Computed values

Within SOGGA11-X, LiInTe2 in P-3m1 is found to have a volume of the conventional unit cell (Z = 1) of 110.3 Å³ and a volume per atom of 27.56 Å³.
Within HSE06, Mg2Pt9Pd in No. 123 is found to have a volume of the conventional unit cell (Z = 1) of 180.3 Å³.
Within r²SCAN, Cs3Ba(PO4)2 in No. 12 is found to have a volume of the conventional unit cell (28 atoms) of 556.9 Å³ and a volume per atom of 19.89 Å³.
Within r²SCAN+U, Cs2MnV2O6Cl2 in Cmm2 is found to have a volume of the conventional unit cell of 549.4 Å³ and a number of atoms in the cell of 26.
Sr2Au2HfSe5 in No. 12 was studied in PBEsol, where its volume of the conventional unit cell (Z = 2) equals 494.3 Å³.
Within HSEsol, BaV2O5(SeO3) in No. 62 is found to have a volume of the conventional unit cell (48 atoms) of 660.5 Å³.
Within HSE06, Sc2TeO6 in No. 162 is found to have a volume of the conventional unit cell (Z = 1) of 100.9 Å³ and a volume per atom of 11.21 Å³.
Dy2TiAl3 in No. 166 was studied in r²SCAN, where its volume of the conventional unit cell (hexagonal axes, Z = 3) equals 373.5 Å³ and its volume per atom equals 20.75 Å³.
InGa3Al2N6 in No. 8 was studied in PET-OMat-S+D3(BJ) (machine-learned potential), where its volume of the conventional unit cell (24 atoms) equals 282.6 Å³.
Within PBEsol, Zr2Ta2SiGe in No. 74 is found to have a volume of the conventional unit cell of 432.2 Å³ and a number of atoms in the cell of 24.
Within r²SCAN, TaMn4Ga in No. 216 is found to have a volume of the conventional unit cell of 319.0 Å³ and a number of atoms in the cell of 24.
Within r²SCAN, Cs3KSnO4 in No. 2 is found to have a volume of the conventional unit cell (Z = 2) of 455.2 Å³.
Within PET-OMat-S (machine-learned potential), L12 FePd3 is found to have a volume of the conventional unit cell of 58.76 Å³, a number of atoms in the cell of 4 and a volume per atom of 14.69 Å³.
RbKGa2H2 in Cm was studied in SOGGA, where its volume of the conventional unit cell equals 266.4 Å³, its number of atoms in the cell equals 12 and its volume per atom equals 22.20 Å³.
MgGeAs2 in No. 122 was studied in r²SCAN, where its volume of the conventional unit cell equals 394.2 Å³ and its number of atoms in the cell equals 16.
ahrensite (Fe2SiO4) was studied in PBE, where its volume of the conventional unit cell (Z = 8) equals 563.0 Å³ and its volume per atom equals 10.05 Å³.